Simulation summary

AgAlSi$_2$AsP$_3$ in P1, triclinic, carriers: holes; a thermal average over PBEsol's bands (fitted to HSE06's, with spin-orbit coupling); holes' conductivity mass on HSE06's bands: 0.685 mₑ
ordered W$_{0.5}$Mo$_{0.5}$Se$_2$ in P$\bar{6}$m2, hexagonal, carriers: holes; a thermal average over PBEsol's bands (fitted to HSE06's, with spin-orbit coupling); holes' conductivity mass on HSE06's bands: 0.520 mₑ